crystal & space group & system & functional & remark & result \\
\hline
LaTaON2 & Fmmm & (110) surface, ending in ON over La2Ta2N2 & DFT-r2SCAN & - & out-of-plane displacement of outer oxygen atoms (positive away from the slab centre) -0.13 angstrom; out-of-plane displacement of outer nitrogen atoms (positive away from the slab centre) -0.13 angstrom \\
TaHfBa$_{2}$O$_{6}$ & Fm$\bar{3}$m & - & TPSS & - & volume per atom 14.2 Å^3/atom \\
Nb$_{5}$Se$_{4}$(110) [I4/m]/TbHg(111) [Pm$\bar{3}$m] stack & - & - & r2SCAN+rVV10 & - & work per unit area to separate the interface into two free surfaces 1.62 J m⁻²; minimum interfacial distance 2.69 angstrom; contact potential difference (CPD) 0.890 eV \\
Pd4In3Sn2Sb & P3m1 & - & DFT-PBEsol & - & ΔE$_{f}$ -0.43 eV/atom \\
hexagonal MoP & - & - & phonons alone in PBEsol, at 300 K & - & electronic mean free path ℓ at T = 300 K 11.3 nm \\
YCuS$_{2}$(100) [Pnma] on a MgF$_{2}$(110) [P4$_{2}$/mnm] substrate & - & - & r2SCAN+rVV10 with HSE06 band edges & - & barrier height for holes going from YCuS$_{2}$ to MgF$_{2}$ 5.31 eV; barrier height for electrons going from MgF$_{2}$ to YCuS$_{2}$ -1.67 eV \\
BiPd$_{2}$Ba & Pmmn & - & r2SCAN+rVV10 & - & Ba 5d partial density of states at the Fermi level per eV per Ba atom 0.41; Pd 4d partial density of states at the Fermi level per eV per Pd atom 0.30; Bi 6s partial density of states at the Fermi level per eV per Bi atom 0.026; Bi 6p partial density of states at the Fermi level per eV per Bi atom 0.56 \\
LiSr2TaN3F & Pbca & - & DFT-r2SCAN & - & m*$_{DOS}$ (electrons) 6.9 m₀; N$_{C}$ (300 K) 4.5e+20 cm⁻³; gap to the next-higher conduction band 0.00 eV; hole mass 4.8 m₀; valence-band density-of-states effective mass 4.3 m₀; N$_{v}$ at 300 K 2.2e+20 cm⁻³ \\
CrScAs$_{2}$ & R$\bar{3}$m & - & DFT-r2SCAN & - & μ_0M_s 0.46 T; spin polarization at E$_{F}$ -12 % \\
Ni8Ga2Si & C2/m & - & DFT-r2SCAN & - & average volume of nickel atoms by Bader partitioning 10.9 Å^3; average volume of gallium atoms by Bader partitioning 11.2 Å^3; average volume of silicon atoms by Bader partitioning 11.1 Å^3 \\
MgNiO2 & I41/amd & +1% biaxial strain in the (001) plane & MACE-MPA-0 (machine-learned potential) & not the ground state & volume per atom 9.7 Å^3/atom \\
Ni5Cu10C2 & P-3m1 & - & DFT-r2SCAN & - & weighted surface energy of the Wulff shape 0.67 J m⁻²; area fraction of the dominant facet family in the Wulff shape 76 %; flatness of the crystal's equilibrium form 5.84; elongation of the equilibrium morphology 1; Wulff crystal sphericity 0.56; E$_{form}$ (5 nm NP) 0.183 eV/atom \\
RbPbBi & P63mc & - & SevenNet-0 (machine-learned potential) & - & volume per atom 45.3 Å^3/atom \\
Zn$_{5}$Pd$_{4}$Rh & P4/mmm & (1 0 1) surface, 8.9 Å film & DFT-r2SCAN & - & DOS near E$_{F}$ (about ±0.2 eV) 0.335 states/eV per atom \\
WP$_{5}$O$_{15}$ & P2$_{1}$/m & - & r2SCAN+U+rVV10 & - & E above hull 100 meV/atom; crystallographic density D$_{x}$ 3.32 g/cm³ \\
Li3PoO3(OH) & P21/m & - & r2SCAN+rVV10 & - & minimum oxygen–hydrogen bond distance d$_{min}$ 0.97 angstrom; minimum lithium–oxygen bond distance d$_{min}$ 1.91 angstrom; minimum polonium–oxygen bond distance d$_{min}$ 1.99 angstrom \\
alpha-W$_{2}$GdKO$_{8}$ & - & (1 1 $\bar{1}$) surface, outermost layer O, subsurface K & DFT-r2SCAN & - & out-of-plane displacement of outer oxygen atoms (positive away from the slab centre) 0.03 angstrom \\
C$_{9}$H$_{4}$Cl$_{6}$O$_{4}$ & P2$_{1}$ & - & r2SCAN+rVV10 & - & m$_{h}$* along b 12 m₀; hole effective mass along a 31 m₀ \\
YCaAsSe & R3m & - & r2SCAN and r2SCAN+rVV10 & signs depend on the cell's orientation & ionic part of the EO coefficient r$_{22}$ -0.01 pm/V; ionic part of the EO coefficient r$_{13}$ -1.71 pm/V; ionic part of the EO coefficient r$_{33}$ -0.82 pm/V; ionic part of the EO coefficient r$_{51}$ -0.79 pm/V \\
SnAg$_{4}$Mg$_{5}$ & P4/mmm & - & DFT-r2SCAN & - & minimum magnesium–silver bond distance d$_{min}$ 2.86 angstrom; minimum magnesium–tin bond distance d$_{min}$ 3.16 angstrom \\
RuO$_{4}$ & C2/c & - & evGW0@PBEsol & - & computed E$_{g}$ (direct) 5.282 eV \\
Cu3SbSe4 & I-42m & (110) surface, ending in half a plane of Se over 2 Cu & DFT-r2SCAN & - & vacuum work function 5.51 eV \\
SnY$_{6}$Sb$_{5}$ & C2/m & - & r2SCAN+rVV10 & - & n(Y 4d) per atom summed over filled states 2.0; n(Sn 5s) per atom summed over filled states 1.4; E$_{F}$-referenced center of mass of the occupied Sn 5s partial DOS -6.67 eV; n(Sn 5p) per atom summed over filled states 3.2; E$_{F}$-referenced center of mass of the occupied Sn 5p partial DOS -1.00 eV; n(Sb 5s) per atom summed over filled states 1.5 \\
ZnTe(001) with an Ag overlayer & - & - & r2SCAN with HSE06 band edges & this method failed a lab check: a barrier's change between two contacts on one III–V crystal; this method failed a lab check: a barrier's change between two nitrides or other such compounds on Si or Ge & electron injection barrier 1.27 eV; hole injection barrier 0.692 eV \\
C16H17F3N2O2 & P-1 & - & r2SCAN+rVV10 shifted to the HSE06 gap & - & E$_{onset}$ (direct absorption, α = 1/μm) 3.38 eV; computed absorption onset energy minus bandgap 0.02 eV; E$_{onset}$ (direct absorption, α = 10/μm) 3.39 eV; direct-transition absorption coefficient α(589 nm) 0.00 per μm; photovoltaic efficiency limit of a 0.5 μm film from direct optical transitions 1.3 % \\
Re$_{2}$CaBa$_{2}$N$_{6}$ & C2/m & - & DFT-r2SCAN & - & ΔE$_{f}$ -0.87 eV/atom \\
Sn$_{2}$Ag$_{2}$La & P4/nmm & - & DFT-r2SCAN & - & reflectance at 450 nm 52 %; reflectance at 550 nm 52 %; reflectance at 633 nm 54 %; reflectance at 650 nm 54 % \\
Ba4CaCu2Fe4F28 & C2 & - & r2SCAN+U & - & computed smallest direct gap 0.82 eV \\
GaCuPt$_{6}$ & P4/mmm & - & DFT-r2SCAN & - & minimum platinum–copper bond distance d$_{min}$ 2.74 angstrom; distance between nearest platinum atoms 2.74 angstrom; minimum platinum–gallium bond distance d$_{min}$ 2.75 angstrom \\
Rb$_2$KCu$_2$Br$_7$ & I4/mmm, no. 139 & - & r2SCAN+rVV10 & - & ΔE$_{f}$ -1.20 eV/atom \\
columbite-type Nb$_{2}$MgO$_{6}$ & - & Ti$_{\mathrm{Nb}}$ & r2SCAN with HSE06 band edges & - & zero-phonon line (ZPL) for electron capture at q = 0 4.17 eV \\
chalcopyrite AlAgSe$_{2}$ & - & - & HSEsol & - & ΔE$_{f}$ -0.75 eV/atom \\